Simulation summary

MACE-MPA-0 (machine-learned potential) gives Mg4ZnS2Te3 (Imm2) a unit cell volume of 577.6 Å³, a number of formula units Z of 2 and a volume per atom of 28.88 Å³.
PBEsol predicts that BaNiGa2 (R-3m) has a unit cell volume (hexagonal axes, 12 atoms) of 263.2 Å³ and a volume per atom of 21.94 Å³.
rev-vdW-DF2 predicts that Tl2BrF (R-3m) has a unit cell volume (hexagonal axes) of 337.9 Å³ and a number of formula units Z of 3.
MACE-MPA-0 (machine-learned potential) gives Sr2HfZrP4 (Imma) a cell volume V (32 atoms) of 735.7 Å³.
PET-MAD-S 1.6 (machine-learned potential) predicts that HfTiO4 (Pmmm) has a unit cell volume of 138.4 Å³, a number of atoms in the cell of 12 and a volume per atom of 11.53 Å³.
SCAN predicts that CdPd2Zn (Fm-3m) has a cell volume V of 246.1 Å³ and a number of formula units Z of 4.
r²SCAN gives GeSnO3 (Amm2) a unit-cell volume of 132.8 Å³ and a number of formula units Z of 2.
PBEsol+D3(BJ) gives CdAs2 (I4122) a conventional cell volume of 279.7 Å³ and a number of formula units Z of 4.